formula	symmetry	functional	result
MnVO$_4$	P2$_1$/c, no. 14	GGA-PBE	cell volume (12 atoms) 119.0 Å³
Nb5AlSn2	I4/mcm	r²SCAN	cell volume 591.0 Å³; number of atoms in the cell 32; volume per atom 18.47 Å³
Ba$_4$IrCuZn$_2$	P$\bar{6}$m2, no. 187	r²SCAN	cell volume (Z = 1) 299.3 Å³
Zn$_7$Se$_6$Te	R3m, no. 160	r²SCAN	cell volume (hexagonal axes) 988.3 Å³; number of formula units Z 3